When Ga₅PAs₄ (I-4m2) (+1.6% biaxial strain in the (001) plane, other dimensions held) is calculated with PET-MAD-S 1.6 (machine-learned potential), the strain-induced change in total energy is 5.149 meV atom⁻¹ and the average in-plane normal stress (+ tensile, − compressive) is 2.241 GPa.
When bismuth oxyselenide (I4/mmm) (+3% biaxial strain in the (110) plane, other dimensions held) is calculated with PET-MAD-S 1.6 (machine-learned potential), the strain-induced change in total energy is 18.49 meV atom⁻¹ and the average in-plane normal stress (+ tensile, − compressive) is 4.920 GPa.
We ran PET-OMat-S+D3(BJ) (machine-learned potential) on chalcopyrite-type zinc tin diphosphide (+2.4% biaxial strain in the (100) plane) and found that its strain-induced change in total energy is 7.907 meV atom⁻¹ and its average in-plane normal stress (+ tensile, − compressive) is 2.301 GPa.
We ran rev-vdW-DF2 on MnS2 (P63mc) (-3.6% biaxial strain in the (0001) plane, other dimensions held) (remark: doubtful) and found that its strain-induced change in total energy is 16.52 meV atom⁻¹.
When In₂Ga₂P₃Sb (Cm) (+3% biaxial strain in the (010) plane) is calculated with DFT (PBEsol), the strain-induced change in total energy is 16.78 meV atom⁻¹ and the average in-plane normal stress (+ tensile, − compressive) is 3.401 GPa.
We ran MACE-MPA-0 (machine-learned potential) on chromium ditelluride (Pnnm) (-1% biaxial strain in the (001) plane) (remark: not the ground state) and found that its strain-induced change in total energy is 1.779 meV atom⁻¹ and its average in-plane normal stress (+ tensile, − compressive) is -1.116 GPa.
When Ba₂Te₂SeS (P1) (-1.2% biaxial strain in the (001) plane) is calculated with PET-OMat-S (machine-learned potential), the strain-induced change in total energy is 1.631 meV atom⁻¹ and the average in-plane normal stress (+ tensile, − compressive) is -0.571 GPa.
When Kr (Fm-3m) (+2% biaxial strain in the (111) plane) is calculated with MACE-MPA-0+D3(BJ) (machine-learned potential), the strain-induced change in total energy is 0.417 meV atom⁻¹ and the average in-plane normal stress (+ tensile, − compressive) is 0.041 GPa.
When CsIn₃ (I-4m2) (-1% uniaxial strain along [001]) is calculated with DFT (PBEsol), the strain-induced change in total energy is 0.778 meV atom⁻¹ and the uniaxial stress (tension positive) is -0.551 GPa.
When GaBP₂ (R3m) (+1.5% biaxial strain in the (10-10) plane) is calculated with r2SCAN meta-GGA, the strain-induced change in total energy is 6.029 meV atom⁻¹ and the average in-plane normal stress (+ tensile, − compressive) is 3.993 GPa.
We ran DFT (PBEsol) on lithium zinc orthophosphate (I-4) (+0.5% uniaxial strain along [100]) and found that its strain-induced change in total energy is 0.052 meV atom⁻¹ and its uniaxial stress (tension positive) is 0.285 GPa.
When Fe₅PtPdNi (Amm2) (+0.5% biaxial strain in the (001) plane) is calculated with EAM (force field), the strain-induced change in total energy is 0.150 meV atom⁻¹ and the average in-plane normal stress (+ tensile, − compressive) is 0.403 GPa.